Computed values

Task: estimate the PBEsol+SOC result for LaCePt2In6 [Amm2] (remark: doubtful: the cell and its end members may not have kept one structure).
Answer: energy of mixing from LaPtIn3 and CePtIn3 in the I4mm structure 0.090 meV/atom